First-principles data

[r²SCAN+rVV10] CaZn(TeO3)2 (C2/c): unit cell volume (Z = 4) = 674.0 Å³
[r²SCAN+U+rVV10] CdI2-type cobalt dioxide: unit cell volume = 29.55 Å³, number of atoms in the cell = 3
[GGA-PBEsol] K2RbNbO4 (I-4): unit cell volume = 354.6 Å³, number of formula units Z = 2
[r²SCAN] rock-salt LaSb (Fm-3m): unit cell volume (8 atoms) = 282.7 Å³
[rev-vdW-DF2] CaIr2Al3 (P4/mmm): unit cell volume (6 atoms) = 99.34 Å³, volume per atom = 16.56 Å³
[rigid-ion Morse (force field)] lithium orthotitanate (Cmcm): unit cell volume = 364.7 Å³, number of atoms in the cell = 36
[HSE12s] MgLa3N (Pmmm): unit cell volume (5 atoms) = 142.6 Å³, volume per atom = 28.51 Å³
[r²SCAN] NiRuGa2 (Fm-3m): unit cell volume = 204.3 Å³, number of atoms in the cell = 16, volume per atom = 12.77 Å³
[GGA-PBEsol] BaRuSbO6 (P312): unit cell volume (9 atoms) = 137.7 Å³
[r²SCAN] ZrGeSb (Pnma): unit cell volume (12 atoms) = 256.7 Å³
[GGA-PBEsol] Mg6SSe2Te3 (Pm): unit cell volume = 345.4 Å³, number of formula units Z = 1, volume per atom = 28.78 Å³
[r²SCAN] Heusler Ni2MnSb (Fm-3m): unit cell volume = 219.2 Å³, number of atoms in the cell = 16